Calculated properties

Task: estimate the r2SCAN result for Ti2MnCoRh2Ga2 (P-4m2, no. 115).
Answer: net spin moment 0.21 μB/atom

Task: estimate the HSE06 result for Ba3NbFe2S9 (P-3m1) (at 0.5 GPa).
Answer: net spin moment 0.68 μB/atom

Task: estimate the r2SCAN result for Ti2VMo2 (R-3m, no. 166) (remark: the magnetic order is undecided).
Answer: net spin moment 0.13 μB/atom

Q: What does r2SCAN give for MnNi3Ge2 (P63/mmc)?
A: The net spin moment is 0.00 μB/atom.